Calculated properties

According to PBEsol, thortveitite-type magnesium diarsenate in C2/m, no. 12 has a cell volume V of 261.4 Å³ and a number of formula units Z of 2.